Simulation summary

Calculations on C$_{14}$H$_{6}$Mn$_{2}$O$_{6}$ in P$\bar{1}$, no. 2 with HSE06+D3 yield a unit cell volume of 340.0 Å³ and a number of atoms in the cell of 28.
With r2SCAN+rVV10, we obtain for Mg$_{2}$CuAgSb$_{2}$ in I$\bar{4}$c2, no. 120 a unit cell volume (48 atoms) of 993.6 Å³.
With r²SCAN, we obtain for Ga in Cmcm, no. 63 a unit cell volume (4 atoms) of 72.52 Å³ and a volume per atom of 18.13 Å³.
Calculations on beta-Na$_{2}$S$_{2}$ with r2SCAN+rVV10 yield a unit cell volume of 172.2 Å³ and a number of formula units Z of 2.
With r²SCAN, we obtain for Y$_{2}$ZrCo$_{2}$ in Immm, no. 71 a unit cell volume of 207.0 Å³ and a number of formula units Z of 2.
With PET-OMat-S (machine-learned potential), we obtain for Hf$_{3}$Zn in P4/mmm, no. 123 a unit cell volume of 81.51 Å³ and a number of atoms in the cell of 4.
With HSE06, we obtain for 3R-AgGaO$_{2}$ a unit cell volume (hexagonal axes, Z = 3) of 144.4 Å³.
Calculations on KLaHfTiO6 in F-43m with PBEsol yield a unit cell volume (Z = 4) of 505.7 Å³.
Calculations on TlAl$_{2}$Br$_{8}$ in C2/m, no. 12 with r2SCAN+rVV10 yield a unit cell volume of 726.9 Å³, a number of formula units Z of 2 and a volume per atom of 33.04 Å³.
Calculations on VW$_{2}$N$_{3}$ in R32, no. 155 with r²SCAN yield a unit cell volume (hexagonal axes, Z = 3) of 173.6 Å³.
With PET-OMAD-S (machine-learned potential), we obtain for WPt$_{5}$Zn$_{4}$ in P4/mmm, no. 123 a unit cell volume of 142.0 Å³ and a number of atoms in the cell of 10.
Calculations on wurtzite GaP with MACE-MPA-0 (machine-learned potential) yield a unit cell volume of 83.96 Å³ and a number of formula units Z of 2.
With BLYP, we obtain for Bi$_{5}$SiS$_{4}$ in I4/m, no. 87 a unit cell volume of 582.5 Å³ and a number of formula units Z of 2.
Calculations on Pb$_{2}$FeO$_{3}$ in Immm, no. 71 with MACE-MPA-0 (machine-learned potential) yield a unit cell volume (12 atoms) of 195.0 Å³.
With LDA, we obtain for Ga2SeS in P1 a unit cell volume (12 atoms) of 267.4 Å³.
With PET-OMat-S (machine-learned potential), we obtain for GaAlAsSb in Pmc2$_{1}$, no. 26 a unit cell volume (8 atoms) of 214.6 Å³ and a volume per atom of 26.82 Å³.
Calculations on Rb$_{3}$AlO$_{3}$ in C2/m, no. 12 with r²SCAN yield a unit cell volume (28 atoms) of 544.6 Å³.
Calculations on MoVTe$_{4}$ in P$\bar{6}$m2, no. 187 with rev-vdW-DF2 yield a unit cell volume of 151.1 Å³ and a number of formula units Z of 1.
Calculations on Li$_{2}$Ag in R3m, no. 160 with rev-vdW-DF2 yield a unit cell volume (hexagonal axes, 9 atoms) of 158.1 Å³.
Calculations on Mn2TlIn3O8 in R3m with PBE+U yield a unit cell volume (hexagonal axes, Z = 3) of 587.6 Å³.
Calculations on SnSi$_{5}$C$_{6}$ in P$\bar{4}$m2, no. 115 with GFN1-xTB (tight binding) yield a unit cell volume (12 atoms) of 139.1 Å³ and a volume per atom of 11.59 Å³.
With r²SCAN, we obtain for Mg$_{2}$La$_{3}$In$_{4}$ in C2/m, no. 12 a unit cell volume (18 atoms) of 517.8 Å³ and a volume per atom of 28.77 Å³.
Calculations on Li$_{2}$GeO$_{3}$ in Imm2, no. 44 with HSE06 yield a unit cell volume of 126.0 Å³, a number of atoms in the cell of 12 and a volume per atom of 10.50 Å³.
Calculations on LiMg3Pd8Sn4 in Pm-3m with r²SCAN yield a unit cell volume of 263.2 Å³ and a number of formula units Z of 1.
Calculations on ZnCr$_{2}$O$_{4}$ in I4$_{1}$/amd, no. 141 with rigid-ion Morse (force field) (remark: doubtful) yield a unit cell volume of 292.3 Å³, a number of atoms in the cell of 28 and a volume per atom of 10.44 Å³.
With r2SCAN+rVV10, we obtain for NaSrPt$_{2}$ in P$\bar{6}$m2, no. 187 a unit cell volume (4 atoms) of 101.7 Å³.
With MACE-MPA-0 (machine-learned potential), we obtain for Sr$_{2}$Bi$_{2}$O$_{7}$ in Imma, no. 74 a unit cell volume (Z = 4) of 694.9 Å³.
Calculations on Al$_{2}$Si$_{2}$O$_{7}$ in Fd$\bar{3}$m, no. 227 with rigid-ion Morse (force field) yield a unit cell volume of 757.0 Å³, a number of atoms in the cell of 88 and a volume per atom of 8.603 Å³.
With r²SCAN, we obtain for NbRuB in Cmcm a unit cell volume (Z = 4) of 148.1 Å³ and a volume per atom of 12.34 Å³.
Calculations on CSi3 in P3m1 with Tersoff (force field) yield a unit cell volume (8 atoms) of 115.4 Å³.
With PBEsol, we obtain for ScCo$_{2}$Be$_{2}$ in I4/mmm, no. 139 a unit cell volume of 115.9 Å³, a number of formula units Z of 2 and a volume per atom of 11.59 Å³.
Calculations on Rb$_{2}$Ta$_{2}$MoTeO$_{12}$ in C2, no. 5 with HSE06 yield a unit cell volume (Z = 2) of 549.7 Å³ and a volume per atom of 15.27 Å³.